r2SCAN+U run on CuRuO4 (copper ruthenium oxide) in P21/c finished: energy above the convex hull = 46 meV per atom, density of states at the Fermi level = 0.23 per eV per atom, bare electronic specific heat coefficient γ = 3.30 mJ/(mol K²), crystallographic density Dx = 6.09 g/cc
DFT (r2SCAN) run on BaCuGe2 (barium copper germanide) in Cmcm finished: energy above the convex hull = 53 meV per atom, cohesive energy of the solid = 3.84 eV/atom, density of states at the Fermi level = 0.42 per eV per atom, bare electronic specific heat coefficient γ = 4.00 mJ/(mol K²), crystallographic density Dx = 6.33 g/cc
DFT (r2SCAN) run on BaIrZn3 intermetallic in Imma finished: energy above the convex hull = 0.0 meV per atom, cohesive energy of the solid = 3.12 eV/atom, density of states at the Fermi level = 0.37 per eV per atom, bare electronic specific heat coefficient γ = 4.35 mJ/(mol K²), crystallographic density Dx = 7.76 g/cc, SOC-corrected formation energy = -0.401 eV/atom
PET-MAD, harmonic, at constant volume, on a structure that the potential relaxed and DFT didn't run on Cu5ScO4 (copper scandium oxide) in Pmma finished: harmonic vibrational heat capacity at T = 298 K using a machine-learning force field (MLFF) = 201 J/(mol K)